Calculations on NbVN in P31m with r2SCAN+rVV10 yield a conventional cell volume (9 atoms) of 107.0 Å³.

Calculations on trigonal Mg6PtAg2 in P-3m1 with GGA-PBEsol yield a conventional cell volume (9 atoms) of 165.4 Å³.

With r²SCAN, we obtain for cubic MgScIrGe in F-43m a conventional cell volume (Z = 4) of 255.3 Å³.

Calculations on monoclinic ScAgTeSe in P2/m with PET-MAD-S 1.6 (machine-learned potential) yield a conventional cell volume of 195.8 Å³ and a number of formula units Z of 2.